First-principles data

compound & symmetry & theory & result \\
\hline
antifluorite Rb$_{2}$O & - & DFT (r2SCAN) & unit cell volume (12 atoms) 308.0 Å³; volume per atom 25.67 Å³ \\
As8 S8 Si7 V1 & No. 1 & r2SCAN+rVV10 & conventional cell volume (Z = 1) 554.9 Å³ \\